cubic Ca2 Se4 Ti1 (Fd-3m)
functional: r2SCAN meta-GGA
crystallographic density Dx: 3.82 g/cm3
energy relative to competing phases: 164 meV per atom
atomisation energy per atom: 4.43 eV per atom

monoclinic O8 Si2 V3 (Pc)
functional: r²SCAN+U and HSE06
remark: signs depend on the cell's orientation
e31: 0.24 C m⁻²
e32: -0.04 C m⁻²
e33: -0.07 C m⁻²
e35: 0.18 C m⁻²

orthorhombic Rh1 S3 Sb1 (Pnma), substitutional cobalt impurity at the rhodium site (Co(Rh))
functional: r²SCAN with HSE06 band edges
emission FWHM at 300 K for hole capture in charge state -1: 0.28 eV

orthorhombic Co2 Pt3 Rh3 (Pmmm)
functional: r²SCAN + SOC
magnetization due to electron spin: 0.70 T

tetragonal Mn1 O6 Sn2 (P42/mnm)
functional: r²SCAN+U
magnetization M: 0.33 μB per atom

monoclinic Cd31 S8 Se24 Sn1 (Cm)
functional: HSEsol
cell volume per atom: 27.3 Å³/atom

Hf2Ti2VSe10 (C2/m), sheet, 1 layer
functional: rVV10
cleavage energy: 0.42 J m⁻²

Rb2MnSe3 (Cmcm)
functional: r²SCAN + SOC
local orbital moment on Mn for spin quantisation along the c axis: 0.051 μB

MoCr2Ir5 (Fmm2)
functional: r²SCAN + SOC
local orbital moment on Cr for spin quantisation along the c axis: 0.063 μB

tetragonal F4 Ga1 H4 N1 (I4/mcm)
functional: r²SCAN+rVV10
cell volume per atom: 8.6 Å³/atom

tetragonal Rh1 Ru1 Sb1 Ti1 (I-4m2)
functional: r2SCAN meta-GGA
reflectance at a wavelength of 450 nm: 60 %
reflectance at a wavelength of 550 nm: 54 %
reflectance at a wavelength of 633 nm: 53 %
reflectance at a wavelength of 650 nm: 53 %

triclinic Al2 O3 (P1)
functional: r2SCAN meta-GGA
me* (DOS): 0.47 m₀
electron effective density of states (Nc) at 300 K: 8e+18 per cm³
energy difference between the first and second conduction bands: 1.72 eV
mh: 7.0 m₀
hole density-of-states effective mass: 10 m₀
300 K effective density of valence-band states NV: 8.4e+20 per cm³

trigonal Ba1 Br6 Cd1 Mg1 (P-31c)
functional: r²SCAN+rVV10 shifted to the HSE06 gap
long-wavelength index of refraction: 1.83
electronic dielectric constant: 3.35
n(589 nm): 1.87
long-wavelength birefringence: 0.011
refractive-index anisotropy at 589 nm: 0.013
Abbe value: 30

film of F-43m BeSe (110) on P63mc ZnO (11-20)
functional: r²SCAN+rVV10
work of separation W_sep: 0.890 J m⁻²
shortest interatomic distance across the interface: 1.50 Å
interface dipole potential step ΔV: 0.919 eV

tetragonal Ge3 Ni12 Sb1 (P4/mmm)
functional: r2SCAN meta-GGA
interband part of Im ε(ω) at a photon energy of 0.5 eV: 25
interband part of Im ε(ω) at a photon energy of 0.75 eV: 34
interband part of Im ε(ω) at a photon energy of 1 eV: 69
interband part of Im ε(ω) at a photon energy of 1.25 eV: 69
interband part of Im ε(ω) at a photon energy of 1.5 eV: 55
interband part of Im ε(ω) at a photon energy of 2 eV: 24

Ba4Bi3O11 (Amm2)
functional: r2SCAN meta-GGA
total DOS at the Fermi energy calculated with SOC: 0.15 per eV per atom